We ran r²SCAN+U on Li₇Mn₅O₁₂ (space group P-1, no. 2) and found that its conduction-band density-of-states effective mass is 14 m_e, its 300 K effective density of conduction-band states N_C is 1.3e+21 cm⁻³, its CB1–CB2 separation within the CBM spin channel is 0.12 eV, its hole effective mass m_h* is 5.2 m_e, its hole DOS effective mass is 10 m_e and its 300 K effective density of valence-band states N_V is 8.1e+20 cm⁻³.
We ran r²SCAN+U on Rb2UBr2Cl4 (space group C2/m) and found that its conduction-band density-of-states effective mass is 11 m_e, its 300 K effective density of conduction-band states N_C is 8.9e+20 cm⁻³, its CB1–CB2 separation within the CBM spin channel is 0.00 eV, its E_CBM(opposite spin) − E_CBM is 0.93 eV, its hole effective mass m_h* is 19 m_e and its hole DOS effective mass is 7.6 m_e.
We ran r2SCAN on CsThReN₄ (space group P2₁/m, no. 11) and found that its conduction-band density-of-states effective mass is 1.5 m_e, its 300 K effective density of conduction-band states N_C is 4.5e+19 cm⁻³, its energy separation to the next conduction band is 0.30 eV, its hole effective mass m_h* is 4.9 m_e, its hole DOS effective mass is 7.3 m_e and its 300 K effective density of valence-band states N_V is 4.9e+20 cm⁻³.
When Ca₂Pt₃O₈ (space group R-3m, no. 166) is calculated with r2SCAN, the conduction-band density-of-states effective mass is 5.9 m_e, the 300 K effective density of conduction-band states N_C is 3.6e+20 cm⁻³, the energy separation to the next conduction band is 0.43 eV, the hole effective mass m_h* is 3.4 m_e, the hole DOS effective mass is 3.2 m_e and the 300 K effective density of valence-band states N_V is 1.5e+20 cm⁻³.
When C16H19FO (space group P21) is calculated with r²SCAN+rVV10, the conduction-band density-of-states effective mass is 7.1 m_e, the 300 K effective density of conduction-band states N_C is 4.8e+20 cm⁻³, the energy separation to the next conduction band is 0.06 eV, the hole DOS effective mass is 19 m_e, the 300 K effective density of valence-band states N_V is 2e+21 cm⁻³ and the energy separation between the two highest valence bands is 0.00 eV.
We ran r²SCAN+rVV10 on Rb3NaTl2Cl6 (space group C2/m) and found that its conduction-band density-of-states effective mass is 0.65 m_e, its 300 K effective density of conduction-band states N_C is 1.3e+19 cm⁻³, its energy separation to the next conduction band is 1.21 eV, its hole effective mass m_h* is 4.7 m_e, its hole DOS effective mass is 7.0 m_e and its 300 K effective density of valence-band states N_V is 4.7e+20 cm⁻³.
We ran r²SCAN+rVV10 on PuIBrF (space group R3m, no. 160) and found that its conduction-band density-of-states effective mass is 13 m_e, its 300 K effective density of conduction-band states N_C is 1.1e+21 cm⁻³, its CB1–CB2 separation within the CBM spin channel is 0.01 eV, its E_CBM(opposite spin) − E_CBM is 1.53 eV, its hole effective mass m_h* is 10 m_e and its hole DOS effective mass is 5.6 m_e.
When NiTi₄O₄(PO₄)₄ (space group P2₁/c, no. 14) is calculated with r²SCAN+U, the conduction-band density-of-states effective mass is 9.0 m_e, the 300 K effective density of conduction-band states N_C is 6.8e+20 cm⁻³, the CB1–CB2 separation within the CBM spin channel is 0.00 eV, the E_CBM(opposite spin) − E_CBM is 2.35 eV, the hole effective mass m_h* is 3.6 m_e and the hole DOS effective mass is 2.2 m_e.
When Sr₁₀Mg₅W₂Mo₃O₃₀ (space group C2/m, no. 12) is calculated with r2SCAN, the conduction-band density-of-states effective mass is 1.7 m_e, the 300 K effective density of conduction-band states N_C is 5.6e+19 cm⁻³, the energy separation to the next conduction band is 0.05 eV, the hole effective mass m_h* is 2.3 m_e, the hole DOS effective mass is 7.5 m_e and the 300 K effective density of valence-band states N_V is 5.2e+20 cm⁻³.
When Eu2(C2O4)(HPO3)2·4H2O (space group P-1) is calculated with r2SCAN, the conduction-band density-of-states effective mass is 9.7 m_e, the 300 K effective density of conduction-band states N_C is 7.6e+20 cm⁻³, the CB1–CB2 separation within the CBM spin channel is 0.00 eV, the E_CBM(opposite spin) − E_CBM is 3.60 eV, the hole effective mass m_h* is 7.8 m_e and the hole DOS effective mass is 5.8 m_e.
We ran r²SCAN+rVV10 on C9H6BrNO2 (space group P21/c) and found that its conduction-band density-of-states effective mass is 9.6 m_e, its 300 K effective density of conduction-band states N_C is 7.5e+20 cm⁻³, its energy separation to the next conduction band is 0.00 eV, its hole effective mass m_h* is 8.5 m_e, its hole DOS effective mass is 8.7 m_e and its 300 K effective density of valence-band states N_V is 6.4e+20 cm⁻³.
When MgMnO₂ (space group Fd-3m, no. 227) is calculated with r²SCAN+U, the conduction-band density-of-states effective mass is 0.34 m_e, the 300 K effective density of conduction-band states N_C is 5e+18 cm⁻³, the CB1–CB2 separation within the CBM spin channel is 1.11 eV, the hole effective mass m_h* is 2.5 m_e, the hole DOS effective mass is 4.2 m_e and the 300 K effective density of valence-band states N_V is 2.2e+20 cm⁻³.
When AlNSCl₃ (space group P2₁/c, no. 14) is calculated with r²SCAN+rVV10, the conduction-band density-of-states effective mass is 15 m_e, the 300 K effective density of conduction-band states N_C is 1.5e+21 cm⁻³, the energy separation to the next conduction band is 0.00 eV, the hole effective mass m_h* is 8.6 m_e, the hole DOS effective mass is 14 m_e and the 300 K effective density of valence-band states N_V is 1.3e+21 cm⁻³.
When Ga₂Te₂S (space group Cc, no. 9) is calculated with r²SCAN+rVV10, the conduction-band density-of-states effective mass is 0.53 m_e, the 300 K effective density of conduction-band states N_C is 9.7e+18 cm⁻³, the energy separation to the next conduction band is 0.22 eV, the hole effective mass m_h* is 0.96 m_e, the hole DOS effective mass is 1.1 m_e and the 300 K effective density of valence-band states N_V is 2.8e+19 cm⁻³.
When C17H12N2O3 (space group Cc) is calculated with r²SCAN+rVV10, the conduction-band density-of-states effective mass is 1.7 m_e, the 300 K effective density of conduction-band states N_C is 5.5e+19 cm⁻³, the energy separation to the next conduction band is 0.24 eV, the hole effective mass m_h* is 16 m_e, the hole DOS effective mass is 12 m_e and the 300 K effective density of valence-band states N_V is 1.1e+21 cm⁻³.
We ran r²SCAN+U on Mo₂(PO₄)₃ (space group P1, no. 1) and found that its conduction-band density-of-states effective mass is 2.4 m_e, its 300 K effective density of conduction-band states N_C is 9.6e+19 cm⁻³, its CB1–CB2 separation within the CBM spin channel is 0.02 eV, its E_CBM(opposite spin) − E_CBM is 0.81 eV, its hole effective mass m_h* is 5.0 m_e and its hole DOS effective mass is 3.8 m_e.
We ran r²SCAN+U on CrV₂O₆ (space group Pc, no. 7) and found that its conduction-band density-of-states effective mass is 5.9 m_e, its 300 K effective density of conduction-band states N_C is 3.6e+20 cm⁻³, its CB1–CB2 separation within the CBM spin channel is 0.00 eV, its E_CBM(opposite spin) − E_CBM is 0.45 eV, its hole effective mass m_h* is 6.5 m_e and its hole DOS effective mass is 6.8 m_e.
We ran r²SCAN+rVV10 on C30H28S2 (space group P-1) and found that its conduction-band density-of-states effective mass is 7.7 m_e, its 300 K effective density of conduction-band states N_C is 5.3e+20 cm⁻³, its energy separation to the next conduction band is 0.65 eV, its hole effective mass m_h* is 2.9 m_e, its hole DOS effective mass is 4.4 m_e and its 300 K effective density of valence-band states N_V is 2.3e+20 cm⁻³.
We ran r²SCAN+rVV10 on ordered Cs₀.₂₅Rb₀.₇₅Br (space group Pm-3m, no. 221) and found that its conduction-band density-of-states effective mass is 0.38 m_e, its 300 K effective density of conduction-band states N_C is 6e+18 cm⁻³, its energy separation to the next conduction band is 0.90 eV, its hole effective mass m_h* is 2.0 m_e, its hole DOS effective mass is 11 m_e and its 300 K effective density of valence-band states N_V is 9.4e+20 cm⁻³.
We ran r2SCAN on LaInS3 (space group Pnma) and found that its conduction-band density-of-states effective mass is 1.0 m_e, its 300 K effective density of conduction-band states N_C is 2.7e+19 cm⁻³, its energy separation to the next conduction band is 0.00 eV, its hole effective mass m_h* is 1.3 m_e, its hole DOS effective mass is 3.5 m_e and its 300 K effective density of valence-band states N_V is 1.6e+20 cm⁻³.
When TlAuVCl₆ (space group P1, no. 1) is calculated with r²SCAN+U+rVV10, the conduction-band density-of-states effective mass is 6.1 m_e, the 300 K effective density of conduction-band states N_C is 3.8e+20 cm⁻³, the CB1–CB2 separation within the CBM spin channel is 0.16 eV, the E_CBM(opposite spin) − E_CBM is 1.01 eV, the hole effective mass m_h* is 2.6 m_e and the hole DOS effective mass is 2.8 m_e.
When KCrP₂O₇ (space group P2₁/c, no. 14) is calculated with r²SCAN+U, the conduction-band density-of-states effective mass is 26 m_e, the 300 K effective density of conduction-band states N_C is 3.2e+21 cm⁻³, the CB1–CB2 separation within the CBM spin channel is 0.00 eV, the hole DOS effective mass is 17 m_e, the 300 K effective density of valence-band states N_V is 1.8e+21 cm⁻³ and the ΔE to next VB (same spin) is 0.00 eV.
When AlVO4 (space group C2/m) is calculated with r2SCAN, the conduction-band density-of-states effective mass is 15 m_e, the 300 K effective density of conduction-band states N_C is 1.4e+21 cm⁻³, the energy separation to the next conduction band is 0.09 eV, the hole effective mass m_h* is 3.8 m_e, the hole DOS effective mass is 8.8 m_e and the 300 K effective density of valence-band states N_V is 6.6e+20 cm⁻³.
We ran r²SCAN+rVV10 on RbAgCuBr₆ (space group Cm, no. 8) and found that its conduction-band density-of-states effective mass is 3.1 m_e, its 300 K effective density of conduction-band states N_C is 1.4e+20 cm⁻³, its CB1–CB2 separation within the CBM spin channel is 0.13 eV, its hole effective mass m_h* is 0.54 m_e, its hole DOS effective mass is 3.8 m_e and its 300 K effective density of valence-band states N_V is 1.9e+20 cm⁻³.